Calculated properties

crystal & symmetry & theory & cell volume [Å³] & number of formula units Z \\
\hline
Zr2N & P4_2/mnm, no. 136 & PBEsol & 94.35 & 2 \\
Co4HfTiSi4 & Cmmm, no. 65 & r2SCAN+rVV10 & 254.9 & 2 \\